Crystal, Space group, Functional, Result, measured
Cs₂CdCrBr₆, I4/mmm, r2SCAN+U+rVV10, energy above hull 23 meV/atom; density 4.71 g/cm³, -
Cs3NaNp2Se6, C2/m, r2SCAN+rVV10, energy above hull 0.0 meV/atom; cohesive energy 4.08 eV/atom; density 5.76 g/cm³; formation energy with spin-orbit coupling -1.613 eV/atom, -
SrLaMnFeO6, Cm, r2SCAN+U, energy above hull 0.0 meV/atom; density 6.21 g/cm³, -
Mg₂VN₃, Cmc2₁, DFT (r2SCAN), energy above hull 0.0 meV/atom; cohesive energy 4.90 eV/atom; density 3.27 g/cm³, -
Na2Pb3HfS6, C2/m, DFT (r2SCAN), energy above hull 34 meV/atom; cohesive energy 4.05 eV/atom; density 6.01 g/cm³; formation energy with spin-orbit coupling -1.096 eV/atom, -
Ra2LaWO6, R-3m, r2SCAN+U, energy above hull 8 meV/atom; density 8.71 g/cm³, -
TlCdMnBr₅, C2/c, r2SCAN+U+rVV10, energy above hull 71 meV/atom; density 5.02 g/cm³; formation energy with spin-orbit coupling -1.021 eV/atom, -
molybdenum trioxide (MoO₃), P4/nmm, DFT (r2SCAN), energy above hull 29 meV/atom; cohesive energy 5.58 eV/atom; density 4.20 g/cm³, "MoO3 (Pnma): density = 4.7 g/cm³ (given as relative density); MoO3 (rhombic, Pnma): cohesive energy = 5.5367 eV per atom (0 K)"
CsRbCo₂Cl₆, C2/c, r2SCAN+U+rVV10, energy above hull 75 meV/atom; density 2.74 g/cm³, -
NaTlPu₂Cl₈, P2/m, r2SCAN+rVV10, energy above hull 92 meV/atom; cohesive energy 3.94 eV/atom; density 4.57 g/cm³; formation energy with spin-orbit coupling -2.124 eV/atom, -
FrAgCu₂Cl₄, I222, r2SCAN+rVV10, energy above hull 61 meV/atom; density 4.36 g/cm³; formation energy with spin-orbit coupling -1.014 eV/atom, -
C₁₈H₁₆O₆, P-1, r2SCAN+rVV10, energy above hull 246 meV/atom; cohesive energy 5.10 eV/atom; density 1.50 g/cm³, -
LiEuBS3, Pnma, DFT (r2SCAN), energy above hull 13 meV/atom; cohesive energy 4.57 eV/atom; density 3.81 g/cm³, -
CaAcPS, R3m, r2SCAN+rVV10, energy above hull 91 meV/atom; cohesive energy 5.19 eV/atom; density 5.00 g/cm³; formation energy with spin-orbit coupling -2.024 eV/atom, -
Ba₂(TeO₂)(TeO₃), Pm, DFT (r2SCAN), energy above hull 83 meV/atom; cohesive energy 4.55 eV/atom; density 5.43 g/cm³; formation energy with spin-orbit coupling -2.009 eV/atom, -
Zn₃CrN₄, Pmn2₁, DFT (r2SCAN), energy above hull 0.0 meV/atom; cohesive energy 3.65 eV/atom; density 5.60 g/cm³, -